Calculated properties

K2NaLuP2 in Ibam by r2SCAN+rVV10 -> cell volume V 680.9 Å³, number of formula units Z 4
CsRbMg2F6 in P-6m2 by DFT (LDA) -> conventional cell volume (10 atoms) 159.1 Å³
Ti3In in P4/mmm by DFT (PBEsol) -> volume of the unit cell (Z = 1) 70.42 Å³
Sr2TiZrO6 in C2/m by DFT (r2SCAN) -> volume of the conventional unit cell 258.2 Å³, number of formula units Z 2, volume per atom 12.91 Å³